First-principles data

Task: estimate the r²SCAN+U result for Cr2MgO4 in #63.
Answer: mean Mg Bader volume 4.8 Å3, mean Cr Bader volume 7.5 Å3 and mean O Bader volume 11.5 Å3

Q: What does r²SCAN+rVV10 give for ScBeCsTe3 in #63?
A: The mean Cs Bader volume is 38.3 Å3, the mean Be Bader volume is 3.3 Å3, the mean Sc Bader volume is 11.6 Å3 and the mean Te Bader volume is 46.7 Å3.